- intermetallic Au3Zn [R-3m]: LDA unit cell volume (hexagonal axes, Z = 3) 191.1 Å³
- CuNiRu2O6 [P-1]: r²SCAN+U unit cell volume (20 atoms) 209.2 Å³, volume per atom 10.46 Å³
- Heusler MgYZn2: HSE unit cell volume 320.1 Å³, number of formula units Z 4
- YHf2SbO8 [P1]: GGA-PBEsol unit cell volume (Z = 1) 144.0 Å³, volume per atom 12.00 Å³
- intermetallic TiIr2Zn [P4/mmm]: r²SCAN unit cell volume (4 atoms) 56.29 Å³
- vanadium molybdenum telluride (V2MoTe6) [C2/m]: rVV10 unit cell volume 470.9 Å³, number of formula units Z 2, volume per atom 26.16 Å³
- intermetallic CaMg3Rh [P21/m]: r²SCAN unit cell volume 227.8 Å³, number of atoms in the cell 10
- HfTi4N5 [I4/m]: MACE-MPA-0 (machine-learned potential) unit cell volume 201.3 Å³, number of formula units Z 2
- spinel ZnIn2O4 [Fd-3m]: r²SCAN+D4 unit cell volume (Z = 8) 705.8 Å³
- NiGaSnSiO6 [R3]: GGA-PBEsol unit cell volume (hexagonal axes) 297.8 Å³, number of formula units Z 3, volume per atom 9.928 Å³
- Sn4TiS4Se6 [P3m1]: CHGNet 0.3.0+D3(BJ) (machine-learned potential) unit cell volume (Z = 1) 341.9 Å³
- magnesium beryllium nitride (MgBe2N2) [P-3m1]: WC unit cell volume (Z = 1) 37.97 Å³
- manganese vanadium oxide (MnVO2) [R-3m]: r²SCAN unit cell volume (hexagonal axes) 122.5 Å³, number of formula units Z 3
- lutetium carbide (LuC8) [P6/mmm]: MACE-MPA-0 (machine-learned potential) unit cell volume (Z = 1) 88.35 Å³
- intermetallic LaYRu6Sn4 [P6/mmm]: BLYP unit cell volume (12 atoms) 254.2 Å³
- MnPbO3 [R-3]: r²SCAN unit cell volume (hexagonal axes, Z = 6) 473.5 Å³